r2SCAN gives La2TaO5(OH) (space group P21/c) an electron self-trapping energy of 0.61 eV, a separation between the self-trapped electron level and the bottom of the conduction band of 1.83 eV and an E_CBM − E_level for an electron self-trapped on tantalum of 1.83 eV. r2SCAN+rVV10 gives Zn4B6O13 (space group I-43m, cubic) (remark: no self-trapped carrier was found) an electron self-trapping energy of 0.00 eV.